[r²SCAN] F3O3Tc2 (space group R-3, No. 148): volume = 13.6 Å³/atom
[GGA-PBEsol] Hg3Se4Zn (space group Amm2, No. 38): volume = 27.1 Å³/atom
[r²SCAN] CaCo4P2 (space group P42/mnm, No. 136): volume = 12.6 Å³/atom
[GGA-PBEsol] As2Ba3S8 (space group P-3m1, No. 164), +1.5% biaxial strain in the (0001) plane: volume = 26.4 Å³/atom